DFT results

## hexagonal Tb(10-10)/hexagonal Si3N4(10-10) stack
r2SCAN+rVV10 results
shortest distance across: 2.22 Å
interface dipole: -1.81 eV

## P63mc GaN(10-10) on P-3m1 La2O2S(01-11)
r2SCAN+rVV10 with HSE06 band edges results
valence offset (film less substrate): -0.0733 eV
conduction offset (film less substrate): -0.957 eV

## ScRhAl [Pnma]
r²SCAN results
electrons per atom (filled shells, Sc 3d): 1.7
band centre from the Fermi level (filled shells, Sc 3d): -2.13 eV
electrons per atom (filled shells, Rh 4d): 8.5
band centre from the Fermi level (filled shells, Rh 4d): -2.79 eV
electrons per atom (filled shells, Al 3p): 2.3
band centre from the Fermi level (filled shells, Al 3p): -3.02 eV

## TaMn2B4 [Immm]
r²SCAN results
volume: 9 Å³ per atom